{"formula": "rhombohedral Mn2Pd3CuIn2", "sg": "R3m, #160", "xc": "r2SCAN meta-GGA", "unit cell volume (hexagonal axes) [Å³]": 381.8, "number of atoms in the cell": 24}